ordered Cs0.5Rb0.5BH4 (R-3m); r2SCAN; DOS effective mass m_d* of the conduction band 1.3 m_e; N_c at 300 K 3.9e+19 cm⁻³; E_CB2 − E_CB1 1.61 eV; effective mass of holes 4.8 m_e; hole DOS effective mass 7.2 m_e; valence band effective density of states N_v at 300 K 4.9e+20 cm⁻³
AgTiO(AsO4) (C2/c); r2SCAN; DOS effective mass m_d* of the conduction band 1.6 m_e; N_c at 300 K 5e+19 cm⁻³; E_CB2 − E_CB1 0.24 eV; effective mass of holes 5.5 m_e; hole DOS effective mass 9.2 m_e; valence band effective density of states N_v at 300 K 7e+20 cm⁻³
NaFeCmWO6 (P2_1); r2SCAN+U; DOS effective mass m_d* of the conduction band 6.7 m_e; N_c at 300 K 4.3e+20 cm⁻³; gap to the next-higher conduction band in the same spin channel 0.01 eV; hole DOS effective mass 16 m_e; valence band effective density of states N_v at 300 K 1.6e+21 cm⁻³; VB1–VB2 splitting in the spin channel of the VBM 0.00 eV
Rb3TlMn2Br8 (P-3m1); r2SCAN+U+rVV10; DOS effective mass m_d* of the conduction band 7.0 m_e; N_c at 300 K 4.6e+20 cm⁻³; gap to the next-higher conduction band in the same spin channel 0.12 eV; effective mass of holes 4.5 m_e; hole DOS effective mass 5.7 m_e; valence band effective density of states N_v at 300 K 3.4e+20 cm⁻³
Cs2GaVF6 (R-3m); r2SCAN+U; DOS effective mass m_d* of the conduction band 18 m_e; N_c at 300 K 2e+21 cm⁻³; gap to the next-higher conduction band in the same spin channel 1.58 eV; energy distance to the bottom of the conduction band of opposite spin 1.20 eV; hole DOS effective mass 25 m_e; valence band effective density of states N_v at 300 K 3.1e+21 cm⁻³
La2CoMnO6 (C2/m); r2SCAN+U; DOS effective mass m_d* of the conduction band 0.95 m_e; N_c at 300 K 2.3e+19 cm⁻³; gap to the next-higher conduction band in the same spin channel 1.32 eV; energy distance to the bottom of the conduction band of opposite spin 0.74 eV; effective mass of holes 0.67 m_e; hole DOS effective mass 0.78 m_e
CaPb2SnSe4 (P2/m); r2SCAN+rVV10; DOS effective mass m_d* of the conduction band 0.19 m_e; N_c at 300 K 2.1e+18 cm⁻³; E_CB2 − E_CB1 0.23 eV; effective mass of holes 0.096 m_e; hole DOS effective mass 0.090 m_e; valence band effective density of states N_v at 300 K 6.8e+17 cm⁻³
YOsH5 (Cmcm); r2SCAN; DOS effective mass m_d* of the conduction band 2.7 m_e; N_c at 300 K 1.1e+20 cm⁻³; E_CB2 − E_CB1 0.51 eV; effective mass of holes 1.4 m_e; hole DOS effective mass 7.1 m_e; valence band effective density of states N_v at 300 K 4.7e+20 cm⁻³
6H-perovskite Ba3CoSb2O9; r2SCAN+U; DOS effective mass m_d* of the conduction band 0.38 m_e; N_c at 300 K 5.8e+18 cm⁻³; gap to the next-higher conduction band in the same spin channel 0.55 eV; effective mass of holes 8.0 m_e; hole DOS effective mass 9.0 m_e; valence band effective density of states N_v at 300 K 6.8e+20 cm⁻³
ZnSb2O6 (P-31m); r2SCAN; DOS effective mass m_d* of the conduction band 0.26 m_e; N_c at 300 K 3.3e+18 cm⁻³; E_CB2 − E_CB1 3.97 eV; effective mass of holes 3.4 m_e; hole DOS effective mass 11 m_e; valence band effective density of states N_v at 300 K 9e+20 cm⁻³
CsFeSbCl6 (C2); r2SCAN+U+rVV10; DOS effective mass m_d* of the conduction band 11 m_e; N_c at 300 K 9e+20 cm⁻³; gap to the next-higher conduction band in the same spin channel 0.13 eV; energy distance to the bottom of the conduction band of opposite spin 0.41 eV; effective mass of holes 4.1 m_e; hole DOS effective mass 2.7 m_e
KPbMnBr5 (C2/c); r2SCAN+U+rVV10; DOS effective mass m_d* of the conduction band 2.9 m_e; N_c at 300 K 1.3e+20 cm⁻³; gap to the next-higher conduction band in the same spin channel 0.10 eV; effective mass of holes 2.0 m_e; hole DOS effective mass 3.3 m_e; valence band effective density of states N_v at 300 K 1.5e+20 cm⁻³
Ca3(SeO4)(TeO3)2 (P2_1); r2SCAN; DOS effective mass m_d* of the conduction band 3.3 m_e; N_c at 300 K 1.5e+20 cm⁻³; E_CB2 − E_CB1 0.00 eV; effective mass of holes 7.1 m_e; hole DOS effective mass 4.9 m_e; valence band effective density of states N_v at 300 K 2.7e+20 cm⁻³
Cs2KCa2Cl7 (I4/mmm); r2SCAN+rVV10; DOS effective mass m_d* of the conduction band 0.45 m_e; N_c at 300 K 7.5e+18 cm⁻³; E_CB2 − E_CB1 0.33 eV; effective mass of holes 6.0 m_e; hole DOS effective mass 13 m_e; valence band effective density of states N_v at 300 K 1.1e+21 cm⁻³
Sr3Fe2O5Cl2 (I4/mmm); r2SCAN+U; DOS effective mass m_d* of the conduction band 33 m_e; N_c at 300 K 4.7e+21 cm⁻³; gap to the next-higher conduction band in the same spin channel 0.00 eV; effective mass of holes 1.0 m_e; hole DOS effective mass 4.3 m_e; valence band effective density of states N_v at 300 K 2.3e+20 cm⁻³
Tl2ThBr4Cl2 (C2/m); r2SCAN+rVV10; DOS effective mass m_d* of the conduction band 0.52 m_e; N_c at 300 K 9.5e+18 cm⁻³; E_CB2 − E_CB1 0.48 eV; effective mass of holes 1.5 m_e; hole DOS effective mass 3.3 m_e; valence band effective density of states N_v at 300 K 1.5e+20 cm⁻³
K2Na(CO3)(HCO3)·2H2O (Pnma); r2SCAN+rVV10; DOS effective mass m_d* of the conduction band 0.60 m_e; N_c at 300 K 1.2e+19 cm⁻³; E_CB2 − E_CB1 0.76 eV; effective mass of holes 20 m_e; hole DOS effective mass 17 m_e; valence band effective density of states N_v at 300 K 1.8e+21 cm⁻³
Ag2TaV2Se6 (C2/m); r2SCAN; DOS effective mass m_d* of the conduction band 2.9 m_e; N_c at 300 K 1.2e+20 cm⁻³; gap to the next-higher conduction band in the same spin channel 0.13 eV; effective mass of holes 1.9 m_e; hole DOS effective mass 2.8 m_e; valence band effective density of states N_v at 300 K 1.2e+20 cm⁻³
ZnIr2Se4 (Fd-3m); r2SCAN; DOS effective mass m_d* of the conduction band 0.96 m_e; N_c at 300 K 2.4e+19 cm⁻³; E_CB2 − E_CB1 0.00 eV; effective mass of holes 1.7 m_e; hole DOS effective mass 9.8 m_e; valence band effective density of states N_v at 300 K 7.7e+20 cm⁻³
FeVO4 (Pnc2); r2SCAN+U; DOS effective mass m_d* of the conduction band 2.4 m_e; N_c at 300 K 9.2e+19 cm⁻³; gap to the next-higher conduction band in the same spin channel 0.09 eV; effective mass of holes 2.4 m_e; hole DOS effective mass 4.5 m_e; valence band effective density of states N_v at 300 K 2.4e+20 cm⁻³
PbNi2F6 (P-31m); r2SCAN+U; DOS effective mass m_d* of the conduction band 13 m_e; N_c at 300 K 1.2e+21 cm⁻³; gap to the next-higher conduction band in the same spin channel 0.00 eV; effective mass of holes 2.1 m_e; hole DOS effective mass 3.2 m_e; valence band effective density of states N_v at 300 K 1.4e+20 cm⁻³